Simulation summary

Crystal & Symmetry & System & Functional & Lattice thermal conductivity within one 100 nm grain (a) [W/(m K)] & Lattice thermal conductivity within one 100 nm grain (b) [W/(m K)] & Lattice thermal conductivity within one 100 nm grain (c) [W/(m K)] \\
\hline
LaI3 & Cmcm & at 600 K & r2SCAN+rVV10 & 0.87 & 0.20 & 0.77 \\